Calculated properties

Crystal; Space group; Functional; Result
vanadium tin selenide V3SnSe8; P-3m1; r2SCAN+D3(BJ); "unit cell volume 262.4 Å³; number of atoms in the cell 12; volume per atom 21.87 Å³"
Pt-Ni-Ag-Ru compound Pt2Ni2AgRu3; Pmm2; PET-OMat-S (machine-learned potential); "volume of the conventional unit cell 111.8 Å³; number of atoms in the cell 8; volume per atom 13.97 Å³"
aluminum sulfide AlS; P-3m1; DFT (r2SCAN); "volume of the unit cell 91.72 Å³; number of formula units Z 2"
B2 MgAg; -; DFT-PBEsol; unit-cell volume (Z = 1) 35.30 Å³
yttrium tin selenide Y5Sn2Se5; I4/mmm; DFT (r2SCAN); "volume of the conventional unit cell 603.4 Å³; number of formula units Z 2; volume per atom 25.14 Å³"
rock-salt ZnO; Fm-3m; DFT-PBEsol; "volume of the conventional unit cell 77.58 Å³; number of formula units Z 4"
O3-RhNaO2; -; hybrid DFT (HSE06); cell volume V (hexagonal axes, Z = 3) 128.3 Å³
Rh3Sc3SiP2; P-62m; DFT (r2SCAN); "unit cell volume 136.9 Å³; number of formula units Z 1"
bismuth mercury oxide Bi2HgO4; P2_1/c; r2SCAN+rVV10; "volume of the conventional unit cell (14 atoms) 246.5 Å³; volume per atom 17.61 Å³"
CeCm4N5; R-3m; DFT (r2SCAN); conventional cell volume (hexagonal axes, 30 atoms) 480.9 Å³
CuPt-ordered GaInP2; R3m; PET-OMat-S (machine-learned potential); "unit-cell volume (hexagonal axes) 283.8 Å³; number of formula units Z 3; volume per atom 23.65 Å³"
Mn-Ag-Cu compound Mn3Ag2Cu5; P4/mmm; MACE-MPA-0 (machine-learned potential); "unit-cell volume 140.2 Å³; number of atoms in the cell 10; volume per atom 14.02 Å³"
lead cadmium tin sulfide Pb3CdSn2S6; Amm2; DFT-PBEsol; "conventional cell volume 582.3 Å³; number of formula units Z 2; volume per atom 24.26 Å³"
Ga2Th2KGe2N2; R-3m; r2SCAN+rVV10; "conventional cell volume (hexagonal axes) 586.2 Å³; number of formula units Z 3"
rock-salt HfN; Fm-3m; DFT (r2SCAN); "cell volume 91.83 Å³; number of atoms in the cell 8"
Ti-Zr-Ru compound Ti3ZrRu4; Pmmm; r2SCAN+SOC; "volume of the unit cell 121.3 Å³; number of atoms in the cell 8"
indium gallium aluminum arsenide InGaAlAs3; P3m1; MACE-MPA-0 (machine-learned potential); "volume of the conventional unit cell 152.5 Å³; number of formula units Z 1"
Sr8As2P3; Cmmm; r2SCAN+rVV10; "cell volume V (Z = 2) 820.3 Å³; volume per atom 31.55 Å³"
Ti-Ta-Ir compound TiTa2Ir3; Cmmm; DFT (r2SCAN); "conventional cell volume 373.0 Å³; number of atoms in the cell 24"
rubidium nitride RbN3; R-3m; DFT (r2SCAN); volume of the conventional unit cell (hexagonal axes, 12 atoms) 282.0 Å³
magnesium chromium hydride MgCrH6; R-3; DFT-PBEsol; "unit-cell volume (hexagonal axes) 146.7 Å³; number of atoms in the cell 24"
Na3Ag3Sb2; R-3m; MS1; "unit cell volume (hexagonal axes) 615.5 Å³; number of formula units Z 3"
Pd-Ga compound Pd2Ga; Pnma; DFT-PBE; "cell volume 180.4 Å³; number of formula units Z 4; volume per atom 15.03 Å³"
titanium molybdenum gallium carbide TiMo2GaC2; P6_3/mmc; DFT (LDA); cell volume (Z = 2) 138.8 Å³
W-Ru-Ag compound WRuAg2; Ama2; r2SCAN+D3(BJ)-ATM; conventional cell volume (Z = 4) 257.5 Å³
MgSiPBi; I2_12_12_1; BEEF-vdW; volume of the conventional unit cell (Z = 4) 429.3 Å³
orthorhombic TaNaO3; Pnma; DFT (LDA); cell volume V (Z = 4) 226.5 Å³
BeCd7S6Se2; P3m1; hybrid DFT (HSE06); conventional cell volume (16 atoms) 399.1 Å³
WNF; P3; DFT (r2SCAN); volume of the conventional unit cell (54 atoms) 656.1 Å³
thorium hafnium oxide ThHfO4; I4_1/a; r2SCAN+rVV10; cell volume (24 atoms) 319.0 Å³
Cs2PbCl3I3; R3m; DFT-PBE; conventional cell volume (hexagonal axes, 27 atoms) 1179 Å³
HgPb3STe3; R3m; DFT-PBEsol; unit cell volume (hexagonal axes, 24 atoms) 941.9 Å³